Calculated properties

We ran DFT-PBEsol on ordered NaCaAs0.75P0.25 [P-43m] and found that its relative permittivity εr (electronic contribution, averaged over directions) is 6.432, its zero-frequency electronic refractive index (directional average) is 2.536 and its optical birefringence (extraordinary minus ordinary) is 0.000.
We ran r²SCAN with HSE06 band edges on the N_O defect in ZnAl2O4 spinel and found that its E(2+/+) - E_VBM is 0.59 eV, its E_CBM - E(2+/+) is 5.39 eV, its E(+/0) - E_VBM is 1.25 eV, its donor ionization energy (+/0) is 4.74 eV, its acceptor ionization energy (0/-) is 2.34 eV and its E_CBM - E(0/-) is 3.64 eV.